Rb2CsIrO6 (Fm-3m, no. 225) / DFT-PBEsol / m_e* 1.14 m_e
K2Ca6Si4O15 (P2/c, no. 13), oxygen monovacancy (V(O)), site 4g at 0.29 0.49 0.99 / r²SCAN with HSE06 band edges (remark: further charges may be stable) / luminescence band width at room temperature for capture of a hole by the defect with charge 0 0.77 eV
NbSnS2Se2 (C2/m, no. 12), sheet, 2 layers / DFT-r2SCAN / DOS near E_F (about ±0.2 eV) 0.435 states/eV per atom
(10-10) hexagonal FeInO3 surface, FeO2-terminated, with In2O2 beneath / r²SCAN+U / occupied surface-state energy relative to the VBM 0.28 eV / offset of the empty surface band minimum below the bulk CBM 0.55 eV / directionally averaged tensile surface stress 1.5 N/m
Fe2Ni6Ga (C2/m, no. 12) / DFT-r2SCAN / iron electric field gradient (V_zz) -0.86 ×10²¹ V/m² / (V_xx − V_yy)/V_zz at the Fe site 0.35 / gallium electric field gradient (V_zz) 0.89 ×10²¹ V/m² / (V_xx − V_yy)/V_zz at the Ga site 0.59 / magnitude of the Ga quadrupole coupling constant 3.68 MHz / highest Ga NQR frequency 1.94 MHz
CaAgTl (P-6m2, no. 187) / DFT-r2SCAN / density 7.78 g/cm^3 / energy above the convex hull of competing phases 2 meV atom⁻¹ / atomisation energy per atom 2.70 eV atom⁻¹ / density of states at the Fermi energy 0.45 per eV per atom
Mg2VCl6 (C2/m, no. 12) / r²SCAN+U+rVV10 / energy above hull (E_hull) 0.0 meV atom⁻¹ / density 2.62 g/cm^3
PtGeTe (Pmn21, no. 31) / DFT-r2SCAN / resistivity–mean free path product along the worst axis 94.0 ×10⁻¹⁶ Ω m²
Ba6Pb2NF (Fm-3m) / r²SCAN+rVV10 / mean net atomic charge of Ba from Bader analysis 1.17 e / mean net atomic charge of Pb from Bader analysis -2.12 e / mean net atomic charge of N from Bader analysis -1.86 e / mean net atomic charge of F from Bader analysis -0.90 e
YSc2PuO8 (Cmmm, no. 65) / DFT-r2SCAN / energy offset ΔE to the next same-spin valence band 0.03 eV
SrNi4As3 (P4/mmm, no. 123) / DFT-r2SCAN / reflectivity (450 nm) 36 % / reflectivity (550 nm) 49 % / reflectivity (633 nm) 60 % / reflectivity (650 nm) 62 %
β-AlGaO3/β-Ga1.75Al0.25O3 interface, coherently strained to (−201)-oriented β-AlGaO3 / a dielectric-dependent hybrid + spin-orbit coupling (remark: this method failed a lab check: barrier for holes) / band offset VBM(β-AlGaO3) − VBM(β-Ga1.75Al0.25O3) -0.201 eV
Hf2InN (P63/mmc, no. 194), +3% biaxial strain in the (11-20) plane / DFT-PBEsol / minimum optical phonon frequency ω_min at the Γ point (imaginary modes negative) 44.93 cm^-1
Hf3Cu4Zn2 (C2/m, no. 12) / DFT-r2SCAN / ε″ (interband, 0.5 eV) 52 / ε″ (interband, 0.75 eV) 36 / ε″ (interband, 1 eV) 35 / ε″ (interband, 1.25 eV) 31 / ε″ (interband, 1.5 eV) 26 / ε″ (interband, 2 eV) 23
HfAl7 (Fm-3m, no. 225) / PET-OMat-S (machine-learned potential) / average volume per atom 17.1 Å^3/atom
La2PtZnIn (P21/m, no. 11) / DFT-r2SCAN / L* value 79 / a* (CIELAB colour) -3 / CIE b* 7 / C*_ab 7